First-principles data

At the the RPA on parting layers (on PBEsol's orbitals, with r²SCAN+rVV10's spacing and relaxation) level, CuAlP2S6 [R3] shows an exfoliation energy by the RPA of 15.6 meV/Å².